InNbO4 (P2/c)
functional: HSE06
theoretical direct band gap: 4.94 eV

tetragonal PdCs2I6 (I4/mmm)
functional: HSE06
theoretical direct band gap: 1.34 eV

Y<sub>3</sub>ONSe<sub>2</sub> (C2/m, monoclinic)
functional: HSE06
theoretical direct band gap: 3.04 eV

K2ThV2O8 (R-3m)
functional: r2SCAN
theoretical direct band gap: 4.28 eV

PbAlF7 (Cmme)
functional: r²SCAN+rVV10
theoretical direct band gap: 2.65 eV

radium selenide (RaSe) (Cmcm, orthorhombic)
functional: HSE06
theoretical direct band gap: 2.90 eV

LuOBr (P4/nmm)
functional: HSE06
theoretical direct band gap: 5.69 eV
ρ: 6.87 g/cm^3
energy above the lowest-energy combination of other phases: 15 meV/atom

CsFeSbBr6 (P-1)
functional: r²SCAN+rVV10
theoretical direct band gap: 0.81 eV

KTeF5 (Cm)
functional: HSE06
theoretical direct band gap: 7.11 eV

dysprosium aluminate (DyAlO<sub>3</sub>) (R-3c, rhombohedral)
functional: HSE06
remark: 4f levels left out
theoretical direct band gap: 7.08 eV

CsCa<sub>2</sub>Br<sub>5</sub> (I4/mcm, tetragonal)
functional: HSE06
theoretical direct band gap: 5.46 eV

Sr<sub>2</sub>FeRuO<sub>6</sub> (P4/mmm, tetragonal)
functional: r2SCAN
theoretical direct band gap: 0.70 eV

Li2NiO2 (Immm)
functional: HSE06
theoretical direct band gap: 4.16 eV

Sr<sub>2</sub>MgH<sub>6</sub> (P-3m1, trigonal)
functional: HSE06
theoretical direct band gap: 4.15 eV

antimony oxychloride (SbOCl) (P2<sub>1</sub>/m, monoclinic)
functional: HSE06+D3
theoretical direct band gap: 3.10 eV
ρ: 4.51 g/cm^3
energy above the lowest-energy combination of other phases: 22 meV/atom
observed: SbOCl (P21/c): density 4.31 g/cm³ (directly measured density)

Li2InGaO4 (I-4)
functional: HSE06
theoretical direct band gap: 3.94 eV
ρ: 4.61 g/cm^3

Pb2MnI6 (R-3m)
functional: r²SCAN+rVV10
theoretical direct band gap: 2.46 eV

AgTaS<sub>3</sub> (Cmcm, orthorhombic)
functional: HSE06
theoretical direct band gap: 0.89 eV
ρ: 6.84 g/cm^3
energy above the lowest-energy combination of other phases: 19 meV/atom
observed: AgTaS3 (phase not stated): density 6.82 g/cm³ (orthorhombic, layered)

Rb2Mn3F12 (C2/m)
functional: PBE
theoretical direct band gap: 0.91 eV

RbLiSe (P4/nmm, tetragonal)
functional: HSE06
theoretical direct band gap: 3.44 eV

CsRbAt<sub>2</sub> (P4/mmm, tetragonal)
functional: HSE06
theoretical direct band gap: 3.74 eV

Ba<sub>3</sub>C<sub>2</sub>Te<sub>2</sub> (P-3m1, trigonal)
functional: HSE06
theoretical direct band gap: 2.81 eV

CdGaAlTe<sub>4</sub> (I-4, tetragonal)
functional: HSE06
theoretical direct band gap: 2.46 eV

CuMg<sub>2</sub>I<sub>5</sub> (Cmcm, orthorhombic)
functional: HSE06
theoretical direct band gap: 3.62 eV